Compound, Space group, Functional, Result, experiment
TiBiS₂, No. 194, r2SCAN, D_calc 6.07 g/cm3; decomposition energy ΔEd (compound minus competing phases) 35 meV per atom; cohesive energy per atom 4.31 eV atom⁻¹; N(EF) 0.58 per eV per atom, -
CaUO4, R-3m, r2SCAN, D_calc 7.44 g/cm3; cohesive energy per atom 6.63 eV atom⁻¹, density = 7.45 g/cm³
Bi₂Mg₂Sr, No. 164, r2SCAN+rVV10, D_calc 5.82 g/cm3; decomposition energy ΔEd (compound minus competing phases) -105 meV per atom; cohesive energy per atom 2.89 eV atom⁻¹, -
CdCO₃, No. 155, r2SCAN, D_calc 4.90 g/cm3; decomposition energy ΔEd (compound minus competing phases) 30 meV per atom; cohesive energy per atom 4.92 eV atom⁻¹, CdCO3 (R-3c): density = 4.96 g/cm³
ZnAuCa, No. 62, BEEF-vdW, D_calc 7.40 g/cm3; N(EF) 0.53 per eV per atom, -
Ba(OH)Cl·2H₂O, No. 129, PBE, D_calc 2.85 g/cm3; decomposition energy ΔEd (compound minus competing phases) -9 meV per atom; cohesive energy per atom 3.89 eV atom⁻¹, -
L12 InLa₃, No. 221, r2SCAN+rVV10, D_calc 6.90 g/cm3; cohesive energy per atom 4.23 eV atom⁻¹; N(EF) 1.314 per eV per atom, -
Ir2GeTe, P3m1, r2SCAN, D_calc 11.41 g/cm3; decomposition energy ΔEd (compound minus competing phases) 535 meV per atom; cohesive energy per atom 4.90 eV atom⁻¹; N(EF) 0.57 per eV per atom, -
Zr5Ir6Ge6, Im-3m, PBE, D_calc 11.65 g/cm3; decomposition energy ΔEd (compound minus competing phases) 120 meV per atom; cohesive energy per atom 6.44 eV atom⁻¹; N(EF) 0.49 per eV per atom, -
AgCuTeBr6, R3, r2SCAN+D4, D_calc 4.91 g/cm3, -
IrScH₃, No. 63, PBEsol, D_calc 9.26 g/cm3; N(EF) 0.12 per eV per atom, -
CrLaSe₃, No. 63, r2SCAN, D_calc 6.15 g/cm3; cohesive energy per atom 4.57 eV atom⁻¹, -